r²SCAN with HSE06 band edges predicts that a F self-interstitial (F_i) in strontium magnesium tetrafluoride (#36) has a transition level ε(+/0) measured from the VBM of 1.19 eV, a transition level ε(+/0) measured down from the CBM of 7.93 eV, a transition level ε(0/-) measured from the VBM of 2.46 eV and a transition level ε(0/-) measured down from the CBM of 6.67 eV. r²SCAN+U predicts that Tutton salt Rb2Cr(SO4)2·6H2O has a V_zz(Rb) of -1.48 ×10²¹ V/m², a (V_xx − V_yy)/V_zz at the Rb site of 0.83, an absolute value of eQV_zz/h at the rubidium nucleus of 4.79 MHz, a highest NQR transition frequency for Rb of 2.66 MHz, a V_zz(Cr) of -5.42 ×10²¹ V/m² and a (V_xx − V_yy)/V_zz at the Cr site of 0.21. r²SCAN+rVV10 gives C2/m As2Te3(001) on R-3m La2GeI2(0001) a work per unit area to separate the interface into two free surfaces of 0.22 J m-2, a closest atomic contact across the interface of 3.64 Å and an interface dipole (ID) of -0.01 eV. rVV10 gives hafnium molybdate (#164) (-3.6% biaxial strain in (0001), no Poisson relaxation) (remark: doubtful: it relaxed to a cell whose proportions differ from the given one's by over 8%) a theoretical E_g (direct) of 3.251 eV. G0W0@PBE gives phenacite-type zinc orthogermanate (based on the r2SCAN crystal structure) a theoretical smallest valence-to-conduction band separation at the same k-point of 4.57 eV. Experimentally, it has a band gap of 4.68 eV. r²SCAN predicts that Sn3Pd (#64) has a hyperbolic bandwidth of 0.00 eV and an average interband contribution to Im(ε) in the 800–2500 nm range of 66. r²SCAN+U predicts that CuMn2CrO6 (P1) has an elastic modulus c24 of 22.9 GPa, an elastic modulus c25 of -10.8 GPa, an elastic modulus c26 of 1.5 GPa, an elastic modulus c34 of 33.0 GPa, an elastic modulus c35 of -18.6 GPa and an elastic modulus c36 of 4.5 GPa. r²SCAN+rVV10 predicts that a P6/mmm ZrB2(11-20)/P6_3/mmc Zr2InN(10-10) stack has a work per unit area to separate the interface into two free surfaces of 2.53 J m-2, a closest atomic contact across the interface of 2.53 Å and a contact potential difference Φ(ZrB2) − Φ(Zr2InN) of 0.305 eV. r²SCAN predicts that GaScCa2O (#123) has a (ρλ)_max (worst transport axis) of 197 ×10⁻¹⁶ Ω m². r²SCAN gives the (102) surface plane of OsMn4V5 (#123) a surface energy per unit area of 2.6 J m-2. r²SCAN predicts that InSc2S (#166) has a TCR at 300 K of 0.37 % per K, an electrical resistivity at 77 K of 4.8 μΩ cm, a 8 nm wire resistivity at 300 K along the best of three axes of 42 μΩ cm, a current-weighted MFP at 300 K of 6.3 nm, a Drude scattering time τ at 300 K of 12 fs and an electronic part of the thermal conductivity at 300 K derived from the electrical resistivity via the W–F law of 25 W m⁻¹ K⁻¹. r²SCAN gives Ga4CoSc5 (#123) an elastic modulus c11 of 125 GPa, an elastic modulus c12 of 58.0 GPa, an elastic modulus c13 of 82.7 GPa, an elastic modulus c33 of 90.7 GPa, an elastic modulus c44 of 74.8 GPa and an elastic modulus c66 of 78.3 GPa. HSE06 predicts that the (001) surface plane of V2NiS4 (#12) (5.2 Å thick) (remark: doubtful: it includes the strain energy of another functional's geometry) has a surface energy per unit area of 1.5 J m-2. HSE06 gives Cs2GeTe2 (Ibam) a heat of formation of -0.7 eV/atom. r²SCAN+U predicts that Cr2P4O13 (P21/c) has a compression modulus of 70 GPa. r²SCAN+rVV10 gives IrLi2NaCl8 (#2) a hole effective mass along a direction 5° from [1−11] of 4.5 mₑ, a hole effective mass along a direction 6° from [1−1−1] of 5.6 mₑ and a hole effective mass along a direction 21° from [110] of 13 mₑ. r²SCAN gives RhSrBa2O6 (#12) an elastic shear modulus of 26.2 GPa, a modulus of elasticity in tension of 72.8 GPa, a Poisson's ratio (μ) of 0.39, a mass per unit volume of 5.99 g/cm³, a bulk modulus of elasticity of 109 GPa and a universal elastic anisotropy index of 4.6. GGA-PBEsol gives PtNiSe2 (#58) a mass per unit volume of 10.22 g/cm³, a mean nearest-neighbour distance of 2.493 Å, a cell length a of 5.281 Å, a b-axis lattice constant of 6.920 Å, a c-axis length of 3.663 Å and an average distance from the Pt site to its 8 nearest neighbors of 2.611 Å. r²SCAN+U predicts that Rb3Ba2PuO6 (C2/m) has an energy separation between the spin-up and spin-down valence band maxima of 0.72 eV and an onset of opposite-spin states above the bottom of the conduction band of 0.40 eV. GGA-PBEsol predicts that Al5Be11Co10 (#123) has a heat of formation of -0.4 eV/atom. r²SCAN+rVV10 with HSE06 band edges predicts that a P-3m1 MgI2(01-11)/P-4m2 Si3Ge(112) [diamond structure (110)] heterostructure has a ΔE_v (MgI2 relative to Si3Ge) of -1.35 eV and a ΔE_c (MgI2 relative to Si3Ge) of 1.97 eV. r²SCAN predicts that Au5Ca (#216) (remark: without LO-TO splitting) has a maximum zone-center phonon frequency (no LO-TO splitting) of 218 cm^-1. r²SCAN predicts that FeRh2Si (#139) has an average volume per atom of 13 Å3/atom. r²SCAN gives InPd5Mg2Si2 (#127) a V_zz(Mg) of -0.84 ×10²¹ V/m², a (V_xx − V_yy)/V_zz at the Mg site of 0.67, an absolute value of eQV_zz/h at the magnesium nucleus of 4.03 MHz, a highest NQR transition frequency for Mg of 1.13 MHz, a V_zz(In) of -1.18 ×10²¹ V/m² and a (V_xx − V_yy)/V_zz at the In site of 0.00. GGA-PBEsol predicts that Mn4Fe7RhSi4 (P-43m) has a density of states within about 0.4 eV of the Fermi energy of 0.805 states/eV per atom, a spin polarisation of the electronic states near the Fermi level of 83.09 % and a largest on-site spin moment of 2.484 Bohr magnetons. r²SCAN predicts that Ru5V4Si (#123) has an interband ε_2 at 0.5 eV of 86, an interband ε_2 at 0.75 eV of 46, an interband ε_2 at 1 eV of 33, an interband ε_2 at 1.25 eV of 28, an interband ε_2 at 1.5 eV of 29 and an interband ε_2 at 2 eV of 32. r²SCAN gives HgNa5S3 (#15) an average volume per atom of 24 Å3/atom. r²SCAN+rVV10 gives C6H10N2Na2O10S2Zn (#14) an elastic modulus c44 of 17.4 GPa, an elastic modulus c55 of 17.0 GPa, an elastic modulus c66 of 13.3 GPa, an elastic modulus c15 of 3.6 GPa, an elastic modulus c25 of -0.7 GPa and an elastic modulus c35 of -1.8 GPa. r²SCAN predicts that Li4OCl2 (#139) has an electron effective mass m* of 0.56 mₑ. r²SCAN with HSE06 band edges gives Er on the Mg site (Er_Mg) in antifluorite magnesium methanide (under the most favorable growth conditions for the defect) a formation energy for E_F in the middle of the band gap of 0.56 eV. r²SCAN predicts that ScZnLa2Se5 (#36) has an average La Bader charge of 1.77 e, an average Zn Bader charge of 0.76 e, an average Sc Bader charge of 1.72 e and an average Se Bader charge of -1.21 e. r²SCAN gives C6H11NO (C2/c) a r2SCAN band gap without spin-orbit coupling of 4.96 eV.